First-principles data

tetragonal Ru$_3$Pu$_5$ (space group #140) was studied in DFT (r2SCAN), where its energy above hull equals 3 meV/atom, its cohesive energy equals 4.62 eV/atom, its states at Fermi level equals 1.59 per eV per atom, its unenhanced Sommerfeld coefficient equals 29.92 mJ/(mol K²), its density equals 14.44 g/cm³ and its formation energy with spin-orbit coupling equals -0.273 eV/atom. In experiments on it, the density is 14.8 g/cm³ (W5Si3 type).
monoclinic Rh$_2$BaGe$_2$ (space group #14) was studied in DFT (r2SCAN), where its energy above hull equals 16 meV/atom, its cohesive energy equals 4.94 eV/atom, its states at Fermi level equals 0.35 per eV per atom, its unenhanced Sommerfeld coefficient equals 4.10 mJ/(mol K²) and its density equals 7.44 g/cm³.
tetragonal Ir$_2$YP (space group #141) was studied in DFT (r2SCAN), where its energy above hull equals 0.0 meV/atom, its cohesive energy equals 6.54 eV/atom, its states at Fermi level equals 0.43 per eV per atom, its unenhanced Sommerfeld coefficient equals 4.08 mJ/(mol K²), its density equals 12.14 g/cm³ and its formation energy with spin-orbit coupling equals -1.079 eV/atom.
V12RhSi3 (space group Pmmm) was studied in DFT (r2SCAN), where its energy above hull equals 2 meV/atom, its cohesive energy equals 5.19 eV/atom, its states at Fermi level equals 0.91 per eV per atom, its unenhanced Sommerfeld coefficient equals 34.6 mJ/(mol K²) and its density equals 6.42 g/cm³.
Within DFT (r2SCAN), tetragonal Ga$_3$Co$_4$Ti (space group #139) is found to have an energy above hull of 5 meV/atom, a cohesive energy of 4.36 eV/atom, a states at Fermi level of 0.28 per eV per atom, an unenhanced Sommerfeld coefficient of 5.28 mJ/(mol K²) and a density of 8.53 g/cm³.
tetragonal CuRh$_2$W (space group #139) was studied in DFT (r2SCAN), where its energy above hull equals 36 meV/atom, its cohesive energy equals 5.85 eV/atom, its states at Fermi level equals 0.41 per eV per atom, its unenhanced Sommerfeld coefficient equals 3.88 mJ/(mol K²), its density equals 13.8 g/cm³ and its formation energy with spin-orbit coupling equals -0.157 eV/atom.
tetragonal InZnAu$_{14}$ (space group #123) was studied in DFT (r2SCAN), where its energy above hull equals 11 meV/atom, its cohesive energy equals 3.30 eV/atom, its states at Fermi level equals 0.30 per eV per atom, its unenhanced Sommerfeld coefficient equals 11.5 mJ/(mol K²), its density equals 17.39 g/cm³ and its formation energy with spin-orbit coupling equals -0.064 eV/atom.
K2Cu2UTe4 (space group C2/m) was studied in r²SCAN+rVV10, where its energy above hull equals 0.0 meV/atom, its cohesive energy equals 3.77 eV/atom, its states at Fermi level equals 0.27 per eV per atom, its unenhanced Sommerfeld coefficient equals 5.67 mJ/(mol K²), its density equals 5.92 g/cm³ and its formation energy with spin-orbit coupling equals -0.865 eV/atom.